First-principles data

When Li4AlIrO6 (space group C2) is calculated with r2SCAN, the formation energy is -2.08 eV/atom. When the Co-Cu-Sn compound CoCu2Sn2 (space group P-6m2) is calculated with r²SCAN+rVV10, the volume is 15.8 Å³/atom. When Cs3BaCa2Cl9 (cesium barium calcium chloride) (space group P-3m1) is calculated with r²SCAN+rVV10 shifted to the HSE06 gap, the refractive index at long wavelengths is 1.63, the electronic permittivity is 2.67, the refractive index at 589 nm is 1.65, the birefringence at long wavelengths is 0.004, the birefringence at 589 nm is 0.005 and the Abbe number is 46. We ran r2SCAN on the V-W-Mo compound V3WMo (space group C2/m) and found that its interband ε2 (3 eV) is 21 and its interband ε2 (5 eV) is 17.